First-principles data

C-type Y2O3, (N_O–H_i) defect complex by r²SCAN → binding energy (positive means attraction) for N_O^{3+} + H_i^{+} -> (N_O–H_i)^{4+} -0.64 eV, binding energy (positive means attraction) for N_O^{2+} + H_i^{+} -> (N_O–H_i)^{3+} -0.41 eV, binding energy (positive means attraction) for N_O^{-} + H_i^{+} -> (N_O–H_i)^{0} 1.87 eV, binding energy (positive means attraction) for N_O^{-} + H_i^{-} -> (N_O–H_i)^{2-} -0.23 eV
orthorhombic Zr4Ga3Ge in Pmm2 by r²SCAN → absorption cross section per particle volume (C_abs/V) for a small sphere immersed in water, 400 to 700 nm 14 μm²/μm³, absorption cross section per particle volume (C_abs/V) for a small sphere immersed in water, 700 to 1350 nm 6.5 μm²/μm³
La4SiO8 in Pnma by r²SCAN → mean atoms-in-molecules (AIM) basin volume for La 18.8 Å^3, mean atoms-in-molecules (AIM) basin volume for Si 2.9 Å^3, mean atoms-in-molecules (AIM) basin volume for O 15.3 Å^3
orthorhombic CuScSb2S5 in Cmc2_1, V_Sb defect, site 4a at 0 0.35 0.78, in the growth that favours it most by r2SCAN+rVV10 with HSE06 band edges (remark: further charges may be stable) → defect formation energy ΔHD,q (q = +1, EF = EV) 2.03 eV, defect formation energy ΔHD,q (q = -1, EF = EV) 2.65 eV, defect formation energy ΔHD,q (q = -3, EF = EV) 4.00 eV
Cd4Te3S in Pmn21 by r2SCAN+rVV10 → upper limit of the phonon spectrum 279 1/cm, highest zone-centre LO frequency 279 1/cm, mean phonon frequency 118 1/cm, Debye temperature from the mean lattice vibrational frequency 227 K, largest phonon band gap 94 1/cm, phonon zero-point energy EZP 22.0 meV atom⁻¹
Nd3NiGaS7 in P63 by r²SCAN → mean atoms-in-molecules (AIM) basin volume for Nd 18.7 Å^3, mean atoms-in-molecules (AIM) basin volume for Ni 10.6 Å^3, mean atoms-in-molecules (AIM) basin volume for Ga 11.7 Å^3, mean atoms-in-molecules (AIM) basin volume for S 26.3 Å^3
γ'-MoC in P63/mmc by BEEF-vdW → elastic stiffness constant C33 461 GPa, elastic stiffness constant C44 156 GPa, elastic stiffness constant C66 175 GPa
monoclinic HfO2 in P21/c, La on Hf's site next to Sc on Hf's site by HSE06 (remark: the host may rearrange around La_Hf–Sc_Hf(0)) → metastable transition level ε(0/-) measured from the VBM 1.38 eV, metastable transition level ε(0/-) measured down from the CBM 4.30 eV
tetragonal Rb2BrF in P4/nmm by r2SCAN+rVV10 → E_f -2.42 eV per atom
cubic Ba2SrCoSe6 in Fm-3m by TM (remark: doubtful: it includes the strain energy of another functional's geometry) → E_f -1.10 eV per atom
orthorhombic CaLaO(BO3) in Pnma by r²SCAN → per-axis rms displacement of Ca atoms from equilibrium at 0 K 0.050 Å, per-axis rms displacement of La atoms from equilibrium at 0 K 0.033 Å, per-axis rms displacement of B atoms from equilibrium at 0 K 0.055 Å, per-axis rms displacement of O atoms from equilibrium at 0 K 0.061 Å
rhombohedral BaSrS2 in R-3m by r2SCAN+rVV10 → number of electrons in occupied 5p states per Ba atom 6.0, barium 5p band centre (filled states only, valence band top at zero) -11.56 eV, number of electrons in occupied 3p states per S atom 5.5, sulfur 3p band centre (filled states only, valence band top at zero) -0.92 eV
cubic TiAuZn2 in Fm-3m, (110) face, 4.4 Å film by PBEsol → calculated energy gap 0.00 eV
orthorhombic KNa2GaO3 in Pnma by r²SCAN → main component Vzz of the EFG tensor at K -3.65 ×10²¹ V/m², potassium electric field gradient (EFG) asymmetry parameter 0.06, size of the K NMR quadrupolar coupling CQ 5.33 MHz, frequency of the uppermost K NQR line 2.67 MHz, main component Vzz of the EFG tensor at Na 1.12 ×10²¹ V/m², sodium electric field gradient (EFG) asymmetry parameter 0.30
tetragonal LiCa3La3Mg6Au8Te6 in P4/nmm by PBEsol → bulk modulus B0 59 GPa
orthorhombic In3AsO7 in C222_1 by r²SCAN → mass density 7.05 g cm⁻³, formation energy ΔEcp relative to the most competing phases 25 meV atom⁻¹, cohesive energy Ec 4.39 eV per atom